Simulation summary

Task: estimate the r2SCAN result for HfFeIrGa (F-43m).
Answer: unit-cell volume (Z = 4) 232.5 Å³

Task: estimate the r²SCAN+rVV10 result for ordered GeSe₀.₅S₀.₅ (R3m).
Answer: unit-cell volume (hexagonal axes, 12 atoms) 270.7 Å³

Q: What does PBEsol give for BiSb₃O₂S₄ (Cm)?
A: The unit-cell volume (Z = 2) is 427.2 Å³.

Q: What does PBEsol give for Pt₄MgCa (F-43m)?
A: The unit-cell volume (Z = 4) is 423.5 Å³.

Q: What does r²SCAN+rVV10 give for SnPt₄S₆ (R-3m)?
A: The unit-cell volume (hexagonal axes, Z = 3) is 792.3 Å³.

Q: What does PET-OMat-S (machine-learned potential) give for zincblende Si₀.₅Ge₀.₅?
A: The unit-cell volume is 175.6 Å³, the number of atoms in the cell is 8 and the volume per atom is 21.95 Å³.

Q: What does PBEsol give for Sn₂STe (Cm)?
A: The unit-cell volume is 217.1 Å³, the number of formula units Z is 2 and the volume per atom is 27.14 Å³.

Q: What does MACE-MPA-0 (machine-learned potential) give for HfCdSb₂ (P3m1)?
A: The unit-cell volume is 124.0 Å³ and the number of atoms in the cell is 4.

Q: What does PET-OMAD-S (machine-learned potential) give for Mg₂CaBN₃ (I4/mmm)?
A: The unit-cell volume is 336.9 Å³ and the number of formula units Z is 4.

Task: estimate the r2SCAN result for Fe2VSi (Fm-3m).
Answer: unit-cell volume (16 atoms) 178.4 Å³ and volume per atom 11.15 Å³

Task: estimate the r2SCAN result for NiV₈ (I4/mmm).
Answer: unit-cell volume (Z = 2) 231.8 Å³

Task: estimate the r2SCAN result for HfMg₄N₄ (P-1).
Answer: unit-cell volume (Z = 2) 228.1 Å³